When Sn at the Sb position (Sn_Sb) in chalcostibite CuSbS2 is calculated with r²SCAN+rVV10 with HSE06 band edges, the E(0/-) - E_VBM is 0.02 eV and the E_CBM - E(0/-) is 1.59 eV.